DFT results

## chalcopyrite AgFeSe2 (space group I-42d, No. 122)
r²SCAN results
remark: in its own antiferromagnetic order
net magnetic moment per formula unit: 0.00 μB